First-principles data

MgSc2S3 [P-3m1] was studied in DFT-r2SCAN, where its permittivity at 633 nm (ε1) equals 1.1 and its permittivity at 633 nm (ε2) equals 12.

Within DFT-r2SCAN, Ca2Zn3Ga4Ge [P-4m2] is found to have a permittivity at 633 nm (ε1) of 1.1 and a permittivity at 633 nm (ε2) of 30.

Within DFT-r2SCAN, Ca2MgPt4Ge3 [P-4m2, no. 115] is found to have a permittivity at 633 nm (ε1) of -9.2 and a permittivity at 633 nm (ε2) of 12.

LaPt2GaAl [P4/nmm, no. 129] was studied in DFT-r2SCAN, where its permittivity at 633 nm (ε1) equals -7.1 and its permittivity at 633 nm (ε2) equals 13.

Y2HfTaN4 [P2/m] was studied in DFT-r2SCAN, where its permittivity at 633 nm (ε1) equals -9.4 and its permittivity at 633 nm (ε2) equals 3.6.

Ca6Pd5Ag [Cmmm] was studied in DFT-r2SCAN, where its permittivity at 633 nm (ε1) equals -12 and its permittivity at 633 nm (ε2) equals 6.9.

Within DFT-r2SCAN, Ti2NiPdCu2Ga2 [P-4m2] is found to have a permittivity at 633 nm (ε1) of 4.2 and a permittivity at 633 nm (ε2) of 14.

Ag3Au3Sn2 [C2/m, no. 12] was studied in DFT-r2SCAN, where its permittivity at 633 nm (ε1) equals -14 and its permittivity at 633 nm (ε2) equals 20.

Within DFT-r2SCAN, NaNi4P3 [P4/mmm, no. 123] is found to have a permittivity at 633 nm (ε1) of -4.8 and a permittivity at 633 nm (ε2) of 8.5.

Ta2MoCo [P4/mmm] was studied in DFT-r2SCAN, where its permittivity at 633 nm (ε1) equals 9.0 and its permittivity at 633 nm (ε2) equals 31.

Within DFT-r2SCAN, MnNi3 [Pmmm, no. 47] is found to have a permittivity at 633 nm (ε1) of -4.1 and a permittivity at 633 nm (ε2) of 24.

Tl2Sn3Se6 [C2/m, no. 12] was studied in r2SCAN+rVV10, where its permittivity at 633 nm (ε1) equals 9.1 and its permittivity at 633 nm (ε2) equals 7.2.

Ti2IrPd5 [Pbam, no. 55] was studied in DFT-r2SCAN, where its permittivity at 633 nm (ε1) equals 6.0 and its permittivity at 633 nm (ε2) equals 47.

MgCu8Sn3 [P3m1, no. 156] was studied in DFT-r2SCAN, where its permittivity at 633 nm (ε1) equals -23 and its permittivity at 633 nm (ε2) equals 26.

Within DFT-r2SCAN, NbCo7 [Fm-3m, no. 225] is found to have a permittivity at 633 nm (ε1) of -7.0 and a permittivity at 633 nm (ε2) of 34.

Within DFT-r2SCAN, Zr2AuAl [I4/mmm, no. 139] is found to have a permittivity at 633 nm (ε1) of -0.52 and a permittivity at 633 nm (ε2) of 12.

calcium ferrite-type NaRh2O4 was studied in DFT-r2SCAN, where its permittivity at 633 nm (ε1) equals 6.8 and its permittivity at 633 nm (ε2) equals 2.5.

Ti6FeS2 [P-62m, no. 189] was studied in DFT-r2SCAN, where its permittivity at 633 nm (ε1) equals -1.5 and its permittivity at 633 nm (ε2) equals 27.

Hf6ZnGa2 [P-62m, no. 189] was studied in DFT-r2SCAN, where its permittivity at 633 nm (ε1) equals 0.48 and its permittivity at 633 nm (ε2) equals 25.

BaBi2CuS4 [Cmcm, no. 63] was studied in r2SCAN+rVV10, where its permittivity at 633 nm (ε1) equals 17 and its permittivity at 633 nm (ε2) equals 6.8.

LiAm2O3 [Immm, no. 71] was studied in DFT-r2SCAN, where its permittivity at 633 nm (ε1) equals 2.3 and its permittivity at 633 nm (ε2) equals 3.9.

Within DFT-r2SCAN, Zr2RuRh [P4/mmm, no. 123] is found to have a permittivity at 633 nm (ε1) of -0.18 and a permittivity at 633 nm (ε2) of 16.

Ca2LaZn6 [P6/mmm, no. 191] was studied in DFT-r2SCAN, where its permittivity at 633 nm (ε1) equals -14 and its permittivity at 633 nm (ε2) equals 7.8.

CaIrAuGa2 [P4/nmm, no. 129] was studied in DFT-r2SCAN, where its permittivity at 633 nm (ε1) equals -9.0 and its permittivity at 633 nm (ε2) equals 16.

Mg6In5Sn [Immm, no. 71] was studied in DFT-r2SCAN, where its permittivity at 633 nm (ε1) equals -25 and its permittivity at 633 nm (ε2) equals 29.

BiSn4Te5 [I4/m] was studied in r2SCAN+rVV10, where its permittivity at 633 nm (ε1) equals -29 and its permittivity at 633 nm (ε2) equals 37.

Within DFT-r2SCAN, NiPd2AuAl4 [R-3m, no. 166] is found to have a permittivity at 633 nm (ε1) of 1.6 and a permittivity at 633 nm (ε2) of 9.7.

Within DFT-r2SCAN, HfSnSb [P4/nmm, no. 129] is found to have a permittivity at 633 nm (ε1) of 11 and a permittivity at 633 nm (ε2) of 16.

YCu2GaSi [I4mm, no. 107] was studied in DFT-r2SCAN, where its permittivity at 633 nm (ε1) equals -0.17 and its permittivity at 633 nm (ε2) equals 14.

Within r2SCAN+rVV10, La4SiTe2S [P2/m, no. 10] is found to have a permittivity at 633 nm (ε1) of 4.2 and a permittivity at 633 nm (ε2) of 5.7.

LaIrPtGa2 [P4/nmm, no. 129] was studied in DFT-r2SCAN, where its permittivity at 633 nm (ε1) equals 0.28 and its permittivity at 633 nm (ε2) equals 21.

Within DFT-r2SCAN, Ca3Ga5 [Cmcm] is found to have a permittivity at 633 nm (ε1) of 3.8 and a permittivity at 633 nm (ε2) of 28.